Ta₄Ag₂O₁₁ (R3̄c), tantalum-on-silver antisite (Ta_Ag) by r²SCAN with HSE06 band edges (remark: further charges may be stable) => number of unpaired electrons in the +4 charge state 0.00, number of unpaired electrons in the +3 charge state 1, number of unpaired electrons in the +2 charge state 0.00
PtN2S2 (C2/m), N vacancy by r²SCAN+rVV10 with HSE06 band edges => number of unpaired electrons in the +1 charge state 0.00, number of unpaired electrons in the 0 charge state 1, number of unpaired electrons in the -2 charge state 1
alpha-W₂La₂O₉, zirconium incorporated on the lanthanum sublattice (Zr_La), lattice site 2i, frac. coords [0.34, 0.85, 0.74] by r²SCAN with HSE06 band edges (remark: further charges may be stable) => number of unpaired electrons in the +1 charge state 0.00, number of unpaired electrons in the 0 charge state 1
reidite (ZrSiO4) (I41/a), Cl on O's site by r²SCAN with HSE06 band edges (remark: further charges may be stable) => number of unpaired electrons in the +1 charge state 0.00, number of unpaired electrons in the 0 charge state 1